DFT results

1. ScAlCO (space group P63mc, #186): r2SCAN, quasi-harmonic to first order, at constant pressure, with the electrons' part, if any r2SCAN-calculated heat capacity Cp at room temperature 72.0 J/(mol K)
2. barium palladium gallium germanide Ba2PdGa3Ge4 (space group P-4m2, #115): r²SCAN distance to the convex hull 93 meV per atom, cohesive energy (E_coh) 3.69 eV per atom, electronic density of states at the Fermi level N(EF) 0.31 per eV per atom, band value of the electronic specific heat coefficient 7.2 mJ/(mol K²), crystallographic density Dx 6.57 g cm⁻³
3. 3R-CaGe2: r²SCAN distance to the convex hull 0.0 meV per atom, cohesive energy (E_coh) 3.84 eV per atom, electronic density of states at the Fermi level N(EF) 0.15 per eV per atom, band value of the electronic specific heat coefficient 1.05 mJ/(mol K²), crystallographic density Dx 4.29 g cm⁻³
4. Ti2BC (space group Amm2, #38): PBEsol+DMFT electronic specific heat coefficient 3.972 mJ/(mol K²)
5. Ag2NiGeS4 (space group P1): r²SCAN vib. entropy (50 K) 48.0 J/(mol K), vib. entropy (100 K) 108.8 J/(mol K), vib. entropy (200 K) 207.2 J/(mol K), vib. entropy (298 K) 276.8 J/(mol K), vib. entropy (600 K) 409.6 J/(mol K), vib. entropy (1000 K) 509.6 J/(mol K)
6. LaNbO4 (space group P2/c): PET-OMAD-S (machine-learned potential) lowest zone-center optical phonon frequency (negative if imaginary) 98.47 cm-1, isotropically averaged linear thermal expansion coefficient (TEC) at room temperature 8.629 ppm/°C, mean Gruneisen parameter ⟨γ⟩ (300 K) 1.147, molar heat capacity at constant pressure and 300 K 121.20 J/(mol K), entropy at 298.15 K 132.18 J/(mol K) [experimental value: LaNbO4 (fergusonite, C2/c): linear thermal expansion coefficient 15.3 10⁻⁶/K (298 to 773 K, undoped, on cooling in moist Ar, dilatometry)]
7. molybdenum copper germanide Mo6CuGe (space group Pm-3, #200), element: Ge: a learned potential, harmonic, on a structure that the potential relaxed and DFT didn't edge ratio ν_high/ν_low of the lowest-lying vibrational band gap predicted by an ML potential (1 for a gapless spectrum) 1, zero-point energy from a machine-learned potential 35.8 meV per atom, vibrational entropy at 298 K by a learned potential 230.4 J/(mol K), average vibrational frequency of Ge from a machine-learning potential 199 cm-1, MLIP-predicted per-axis RMS thermal displacement of Ge atoms at 298 K 0.061 Å
8. MgTi2O4 (space group Fd-3m): PBEsol+DMFT electronic specific heat coefficient 23.611 mJ/(mol K²)